When SnS2 (R-3m) (on the lattice of SnSe2) is calculated with vdW-DF-cx, the second-order elastic constant C$_{11}$ is 76.14 GPa, the second-order elastic constant C$_{12}$ is 11.60 GPa, the second-order elastic constant C$_{13}$ is 0.14 GPa, the second-order elastic constant C$_{33}$ is 0.29 GPa and the second-order elastic constant C$_{44}$ is 5.47 GPa. We ran DFT (r2SCAN) on Mn$_6$MgP$_4$ (#187) and found that its g(E$_F$) is 0.41 per eV per atom. When RuPdGa2 (Fm-3m) is calculated with DFT-PBEsol, the second-order elastic constant C$_{44}$ is 80.34 GPa, the direction-averaged ω$_p$ is 5.347 eV, the orientationally averaged ρλ figure of merit is 12.17 10⁻¹⁶ Ω m², the Poisson's ratio ν$_H$ in the Hill approximation is 0.363, the polycrystalline longitudinal sound velocity is 5.119 km s⁻¹ and the speed of sound (shear waves, polycrystal) is 2.371 km s⁻¹. We ran DFT (r2SCAN) on Na$_3$K$_2$B$_3$ (#191) and found that its crystal density is 1.22 g/cm³, its E$_{compound}$ − E$_{competing}$ phases is 182 meV/atom, its cohesive energy (E$_{coh}$) is 2.81 eV per atom and its N(E$_F$) is 0.32 per eV per atom. When Pu$_3$NaCs$_4$O$_{12}$ (#87) is calculated with r²SCAN+U, the atomic volume is 17.3 Å^3/atom. We ran DFT-PBEsol on SnIn$_2$Pt$_6$Sb (#187) and found that its ΔE$_f$ is -0.31 eV per atom. We ran DFT (r2SCAN) on Bi$_2$LaO$_4$Se (#123) and found that its number of electrons in occupied 6p states per Bi atom is 1.5, its Bi 6p-band center vs. E$_F$ (occupied states) is -3.54 eV, its number of electrons in occupied 2p states per O atom is 4.9, its O 2p-band center vs. E$_F$ (occupied states) is -2.40 eV, its number of electrons in occupied 4p states per Se atom is 4.6 and its Se 4p-band center vs. E$_F$ (occupied states) is -0.93 eV. We ran DFT (r2SCAN) on AlPt$_5$Mn$_2$ (#55) and found that its number of electrons in occupied 3d states per Mn atom is 5.5, its Mn 3d-band center vs. E$_F$ (occupied states) is -2.95 eV, its number of electrons in occupied 5d states per Pt atom is 9.1, its Pt 5d-band center vs. E$_F$ (occupied states) is -3.48 eV, its number of electrons in occupied 3p states per Al atom is 2.4 and its Al 3p-band center vs. E$_F$ (occupied states) is -4.54 eV.